Computed values

Pd4SnSb3 (space group Imm2) by DFT (r2SCAN) => K_0 117 GPa
manganese tetrafluoride (space group P2_1/c) by r²SCAN+U+rVV10 => K_0 28 GPa
Sr2YNi2AlO7 (space group Ima2) by r²SCAN+U => K_0 119 GPa
Na2In2S3Te (space group C2) by DFT (PBEsol) => K_0 25 GPa
La3CuO6 (space group Cmc2_1) by DFT (r2SCAN) => K_0 116 GPa
Cs4ZnP2 (space group R-3m) by r²SCAN+U => K_0 14 GPa
Ir12Zn7Al4Si (space group P-3m1) by DFT (r2SCAN) => K_0 246 GPa
TiRhSn (space group P63/mmc) by DFT (r2SCAN) => K_0 159 GPa
BaMoCoP2 (space group I-4m2) by DFT (r2SCAN) => K_0 86 GPa
BaLaAuSe3 (space group Cmcm) by r²SCAN+rVV10 => K_0 48 GPa
ScNbAs (space group P4/nmm) by DFT (r2SCAN) => K_0 132 GPa
YZnAsO (space group R-3m) by DFT (r2SCAN) => K_0 98 GPa
ScIn2AlN4 (space group P2/m) by DFT (r2SCAN) => K_0 209 GPa
V2Be3Zn (space group P6_3/mmc) by DFT (PBEsol) => K_0 165 GPa
potassium iron(II) fluoride (space group Cmmm) by r²SCAN+U => K_0 78 GPa
Ti2B (space group C2/m) by SevenNet-l3i5 (machine-learned potential) => K_0 149 GPa
MgSnAs2 (space group Pna2_1) by r²SCAN+rVV10 => K_0 55 GPa
Cd5Zn3S7Te (space group Cm) by PET-OMat-S (machine-learned potential) => K_0 54 GPa
polonium monosulfide (space group Cccm) by r²SCAN+rVV10 => K_0 47 GPa
Zr3Se4 (space group Cmmm) by DFT (r2SCAN) => K_0 86 GPa
Rh2In2Sn (space group P3m1) by DFT (PBEsol) => K_0 134 GPa
Y3AuN (space group Cmcm) by DFT (r2SCAN) => K_0 93 GPa
ReBrCl3 (space group Pbca) by r²SCAN+rVV10 => K_0 16 GPa
Ag2MgSnS4 (space group P-42m) by DFT (r2SCAN) => K_0 57 GPa
Nb2VW2Mo4 (space group C2/m) by DFT (r2SCAN) => K_0 250 GPa
Y5SiSe4 (space group I4/m) by DFT (PBEsol) => K_0 82 GPa
Sr2AuAs (space group R-3m) by r²SCAN+rVV10 => K_0 34 GPa
Sr2YScAg4Zn4 (space group C2/m) by PET-OMat-S (machine-learned potential) => K_0 47 GPa
cubic perovskite potassium zinc fluoride by PET-OMat, Reuss's bound at 300 K, on a structure that the potential relaxed and DFT didn't => K_0 65 GPa [observed: bulk modulus = 79.97 GPa (perovskite, 295 K, adiabatic, ultrasonic pulse)]
alpha-VIr by DFT (r2SCAN) => K_0 280 GPa
Lu2SiSe (space group R-3m) by PET-OMAD-S (machine-learned potential) => K_0 58 GPa
Ba2Zn11Mn2As2Te6Se6 (space group P222_1) by r²SCAN+rVV10 => K_0 56 GPa